Computed values

We ran HSE06 with independent particles, at long wavelengths on strontium hafnium oxide (Sr$_{6}$HfO$_{8}$) [Fm$\bar{3}$m] and found that its Δn(ω→0) (IPA on HSE06 bands) is 0.000 and its HSE06 independent-particle refractive index in the long-wavelength limit is 1.78.